First-principles data

Crystal & Symmetry & Method & Result \\
\hline
hexagonal Fe₃Sn & - & r²SCAN & cell volume V (8 atoms) 113.4 Å³ \\
Ga₄InP₅ & I4̄, No. 82 & PBEsol & cell volume V 421.2 Å³; number of atoms in the cell 20 \\